{"formula": "zinc-blende Ge0.5Si0.5", "xc": "r2SCAN meta-GGA", "modulus of rigidity (G) [GPa]": 64, "Young's modulus [GPa]": 153}
{"formula": "NH4AgMoS4", "sg": "I-4", "xc": "r²SCAN+rVV10", "electric field gradient Vzz at Ag [×10²¹ V/m²]": -5.67, "ηQ(Ag)": 0.00, "electric field gradient Vzz at Mo [×10²¹ V/m²]": 1.82, "ηQ(Mo)": 0.00, "magnitude of the Mo quadrupole coupling constant [MHz]": 0.971, "highest zero-field quadrupole resonance frequency of the Mo nuclei [MHz]": 0.291}
{"formula": "kesterite-type Cu2ZnSnS4", "case": "Pm at the Cu position (Pm_Cu), Wyckoff 2c, x = 0, y = 0.5, z = 0.25, in the chemical potential limit that most favors the defect", "xc": "r²SCAN with HSE06 band edges", "remark": "further charges may be stable", "defect formation energy at the valence band maximum (q = +2) [eV]": 1.33, "defect formation energy at the valence band maximum (q = 0) [eV]": 3.29, "defect formation energy at the valence band maximum (q = -1) [eV]": 5.06, "defect formation energy at the valence band maximum (q = -2) [eV]": 6.52}
{"formula": "Ba2Ag2Se3", "sg": "C2/m, no. 12", "xc": "r²SCAN+rVV10 shifted to the HSE06 gap", "calculated absorption edge offset above Eg [eV]": 0.14, "absorption threshold for vertical transitions at α = 10 μm⁻¹ [eV]": 3.06, "direct contribution to the absorption coefficient at 589 nm [per μm]": 0.59, "maximum theoretical PV efficiency for a 0.5-micrometer-thick absorber (direct absorption only) [%]": 18.3}
{"formula": "Na2Pt3Sb", "sg": "R-3m", "xc": "r2SCAN meta-GGA", "calculated bandgap [eV]": 0.00}
{"formula": "CaZn2(PO4)2", "sg": "P-1", "case": "electrons", "xc": "r²SCAN + SOC", "300 K Seebeck coefficient when doped to 1e+18 carriers per cubic centimeter [uV/K]": -411, "300 K Seebeck coefficient when doped to 1e+19 carriers per cubic centimeter [uV/K]": -219, "300 K Seebeck coefficient when doped to 1e+20 carriers per cubic centimeter [uV/K]": -72}
{"formula": "double perovskite Cs2NaSmCl6", "case": "hole transport", "xc": "r²SCAN + SOC", "600 K Seebeck coefficient when doped to 1e+18 carriers per cubic centimeter [uV/K]": 802, "600 K Seebeck coefficient when doped to 1e+19 carriers per cubic centimeter [uV/K]": 603, "600 K Seebeck coefficient when doped to 1e+20 carriers per cubic centimeter [uV/K]": 405, "600 K Seebeck coefficient when doped to 1e+21 carriers per cubic centimeter [uV/K]": 207}
{"formula": "PtB", "sg": "R-3m, no. 166", "case": "Cu at the Pt position (Cu_Pt), 1 in every 14 substituted", "xc": "DFT (PBEsol)", "density of states within about 0.4 eV of the Fermi energy [states/eV per atom]": 0.183}
{"formula": "film of crystalline TaYN2 on ZrO2, with 2 O/nm² at the interface", "xc": "r2SCAN meta-GGA", "remark": "a learned potential made the glass", "separated-electrode WF [eV]": 4.221, "ideal work of separation with unrelaxed surfaces [J/m2]": 4.342}
{"formula": "Ca2Ge7O16", "sg": "P-4b2, no. 117", "case": "O interstitial (O_i)", "xc": "r²SCAN with HSE06 band edges", "(+1/+2) defect level above the top of the valence band [eV]": 0.92, "(+1/+2) defect level below the bottom of the conduction band [eV]": 4.13, "(0/+1) defect level above the top of the valence band [eV]": 1.69, "(0/+1) defect level below the bottom of the conduction band [eV]": 3.37, "(−2/0) defect level above the top of the valence band [eV]": 2.90, "(−2/0) defect level below the bottom of the conduction band [eV]": 2.16}
{"formula": "LiAc2USe6", "sg": "R3, no. 146", "xc": "r²SCAN+rVV10", "energy above the ground-state hull [meV/atom]": 94, "crystal binding energy relative to isolated atoms [eV atom⁻¹]": 4.98, "density [g/cm³]": 6.94, "formation energy E_f calculated with spin–orbit coupling (SOC) [eV atom⁻¹]": -1.842}
{"formula": "CdScAsSe", "sg": "R3m, no. 160", "case": "using the CdYAsSe cell parameters", "xc": "DFT (PBEsol)", "frequency of the lowest Γ-point optical mode (negative values denote imaginary frequencies) [cm⁻¹]": 44.96, "direction-averaged optical dielectric constant": 8.130, "direction-averaged n(0)": 2.851, "optical anisotropy Δn (ne − no)": 0.183}
{"formula": "Li4MnFe3(BO3)4", "sg": "P1", "xc": "r²SCAN+U", "cell volume per atom [Å^3/atom]": 9.8}
{"formula": "MoMn2Co3B3", "sg": "Pmma", "case": "double counting: fixed, bands: r2scan, kelvin: 600", "xc": "r²SCAN+DMFT at 600 K with a fixed double counting", "magnetic-ion contribution to the states at the poorer edge of the DMFT gap (0 if there is no gap or a wide band sets it) [%]": 0.00}
{"formula": "Cs2MgBe2S4", "sg": "C2/m, no. 12", "xc": "r2SCAN meta-GGA", "energy above the ground-state hull [meV/atom]": 43, "crystal binding energy relative to isolated atoms [eV atom⁻¹]": 3.86, "density [g/cm³]": 3.57}
{"formula": "(100) ordered Mg0.2Hg0.8Se0.2Te0.8 surface", "sg": "Imm2, no. 44", "case": "thickness t = 6.8 Å", "xc": "DFT (PBEsol)", "surface IP [eV]": 4.91}
{"formula": "(100) In2BSb3 surface", "sg": "I-4m2, no. 119", "case": "thickness t = 6.4 Å", "xc": "r2SCAN meta-GGA", "density of states within about 0.2 eV of the Fermi energy [states/eV per atom]": 0.188}
{"formula": "LiTl2PS4", "sg": "Fddd, no. 70", "xc": "r²SCAN+rVV10 shifted to the HSE06 gap", "long-wavelength limit of the optical refractive index n∞": 2.37, "electronic part of the relative permittivity (εel)": 5.63, "optical constant n at 589 nm": 2.52, "birefringence in the long-wavelength limit": 0.037, "Δn at 589 nm": 0.054, "Vd": 11}
{"formula": "ZnGaPS", "sg": "P3m1, no. 156", "xc": "r2SCAN meta-GGA", "ΔHf [eV atom⁻¹]": -0.73}
{"formula": "BiCr2WO8", "sg": "Cmmm", "xc": "r²SCAN+U", "on-site magnetic moment m_W [Bohr magnetons]": 0.04}
{"formula": "MgInGaO4", "sg": "P4_122, no. 91", "xc": "r²SCANh", "magnetic moment per atom [μ_B/atom]": 0.00}
{"formula": "Pd1−xPtx (x = 0.254)", "sg": "Fm-3m, no. 225", "case": "configurationally random alloy", "xc": "r2SCAN meta-GGA", "E_mix [meV/atom]": -19.6, "enthalpic interaction parameter [eV per shared site]": -0.103, "net spin magnetization [μ_B/atom]": 0.41, "density [g/cm³]": 14.24, "relative volume of mixing ΔV_mix/V_Vegard [%]": -0.1}
{"formula": "RaPH", "sg": "R3m, no. 160", "xc": "r²SCAN+rVV10", "rms vibrational amplitude of radium in the c direction at 298 K [Å]": 0.119, "root mean square atomic displacement (Ra, ⊥ c, 298 K) [Å]": 0.117, "rms vibrational amplitude of phosphorus in the c direction at 298 K [Å]": 0.124, "root mean square atomic displacement (P, ⊥ c, 298 K) [Å]": 0.125, "rms vibrational amplitude of hydrogen in the c direction at 298 K [Å]": 0.150, "root mean square atomic displacement (H, ⊥ c, 298 K) [Å]": 0.226}
{"formula": "BS", "sg": "P63/mmc", "xc": "r2SCAN meta-GGA", "remark": "doubtful: it includes the strain energy of another functional's geometry", "total energy with respect to the R-3m structure [meV/atom]": 1437}